Formula, Symmetry, Functional, Result
MnTeSe₄, "C2/m, No. 12", r²SCAN+rVV10, ρλ along the worst axis 82.8 ×10⁻¹⁶ Ω m²; degree of transport spin polarisation 83 %
Sn₄ZnIr₃Ba₂, "P-4m2, No. 115", r²SCAN, ρλ along the worst axis 37.0 ×10⁻¹⁶ Ω m²
AlAuSc₂, "Amm2, No. 38", r²SCAN, ρλ along the worst axis 29.1 ×10⁻¹⁶ Ω m²; degree of transport spin polarisation -9 %
In₃Ir₂Ca₂Ge, "Cm, No. 8", r²SCAN, ρλ along the worst axis 30.7 ×10⁻¹⁶ Ω m²
CoFeCaC₂, "I-4m2, No. 119", r²SCAN, ρλ along the worst axis 19.3 ×10⁻¹⁶ Ω m²
Ru₃La₂Ge₅, "Ibam, No. 72", r²SCAN, ρλ along the worst axis 134 ×10⁻¹⁶ Ω m²
Al₂ZnAu₂Y, "P-3m1, No. 164", r²SCAN, ρλ along the worst axis 15.2 ×10⁻¹⁶ Ω m²
In₆TlNa₂, "R-3m, No. 166", r²SCAN, ρλ along the worst axis 20.7 ×10⁻¹⁶ Ω m²